DFT results

PBEsol predicts that TiNb4C3 [P6_3/mmc, no. 194] (under 16 GPa pressure) has a density of states within about 0.4 eV of the Fermi energy of 0.653 states/eV per atom.
r2SCAN+D3(BJ) gives AgZnAu10 [C2/m, no. 12] a density of states within about 0.4 eV of the Fermi energy of 0.266 states/eV per atom.
HSE06 gives an indium atom occupying an iridium lattice site in pyrochlore iridate Ir2Y2O7 (1/8 substitution) a density of states within about 0.4 eV of the Fermi energy of 0.208 states/eV per atom.
HSE06 predicts that Cu8NbTaTi2 [C2/m, no. 12] (biaxial ε∥ = +2%, (010) plane) has a density of states within about 0.4 eV of the Fermi energy of 0.323 states/eV per atom, a strain energy Es of 10.76 meV atom⁻¹ and an avg. in-plane stress (+ = tension) of 6.226 GPa.
PBEsol gives Mn23C6 [Fm-3m, no. 225] (under 1.5 GPa pressure) (remark: doubtful) a density of states within about 0.4 eV of the Fermi energy of 1.113 states/eV per atom, a G_VRH of 148.8 GPa, a Hill-averaged Young's modulus of 377.6 GPa, a single-crystal elastic constant C11 of 472.0 GPa, a single-crystal elastic constant C12 of 172.9 GPa and a single-crystal elastic constant C44 of 148.3 GPa.
HISS gives Hf2Zr2MnFe3 [P4mm] (2 + 2 superlattice) (remark: doubtful: the cell isn't fully relaxed) a density of states within about 0.4 eV of the Fermi energy of 0.249 states/eV per atom, a spin polarisation of the electronic states near the Fermi level of -11.15 % and a highest spin magnetic moment among all atomic sites of 2.468 μB.
N12 gives a neutral Rh vacancy in Mn2RhGa [F-43m] (32-atom cell) (remark: not the ground state; doubtful) a density of states within about 0.4 eV of the Fermi energy of 0.761 states/eV per atom, a spin polarisation of the electronic states near the Fermi level of 36.25 %, a net spin magnetic moment per cell of 18.99 μB and a highest spin magnetic moment among all atomic sites of 3.359 μB.
HSE06 predicts that a neutral scandium antisite on the lanthanum site in Ga2ScLa [Fm-3m, no. 225] (32 atoms per supercell) has a density of states within about 0.4 eV of the Fermi energy of 0.441 states/eV per atom.
HSE06 gives Ni4Co3Fe3 [P3m1, no. 156] a density of states within about 0.4 eV of the Fermi energy of 0.440 states/eV per atom, a spin polarisation of the electronic states near the Fermi level of -49.85 % and a highest spin magnetic moment among all atomic sites of 3.315 μB.
HSE06 predicts that Ga3S4 [I4_1/amd, no. 141] has a density of states within about 0.4 eV of the Fermi energy of 0.229 states/eV per atom.
AM05 predicts that Hf2Mn2CSi2 [I4/mmm, no. 139] (ferromagnetic) has a density of states within about 0.4 eV of the Fermi energy of 0.713 states/eV per atom, a spin polarisation of the electronic states near the Fermi level of -13.67 % and a highest spin magnetic moment among all atomic sites of 0.660 μB.
HSE06 predicts that Ni2GeS4 [Fd-3m] (+3% biaxial strain in the (001) plane) (remark: doubtful: the cells may differ in a second way, such as a distortion that only some of them made, so their differences needn't come from the stated change) has a density of states within about 0.4 eV of the Fermi energy of 0.390 states/eV per atom, a strain energy Es of -24.02 meV atom⁻¹ and an avg. in-plane stress (+ = tension) of -2.484 GPa.
r2SCAN+D3(BJ) predicts that Nb substituting for Re in Ca3ReO6 [P21/c] (1 in 4) has a density of states within about 0.4 eV of the Fermi energy of 0.243 states/eV per atom, a spin polarisation of the electronic states near the Fermi level of 72.36 %, a net spin magnetic moment per cell of 2 μB and a highest spin magnetic moment among all atomic sites of 0.395 μB.
HSE06 gives Mg5Co6Al [Immm] (remark: doubtful: the cell isn't fully relaxed) a density of states within about 0.4 eV of the Fermi energy of 0.286 states/eV per atom, a spin polarisation of the electronic states near the Fermi level of -14.97 % and a highest spin magnetic moment among all atomic sites of 2.053 μB.
HSE06+D3(BJ) gives NbSeS4 [C2/c] a density of states within about 0.4 eV of the Fermi energy of 0.253 states/eV per atom.
r2SCAN predicts that CoTaZrSi2 [F222, no. 22] has a density of states within about 0.4 eV of the Fermi energy of 0.545 states/eV per atom, a spin polarisation of the electronic states near the Fermi level of 2.38 % and a highest spin magnetic moment among all atomic sites of 1.522 μB.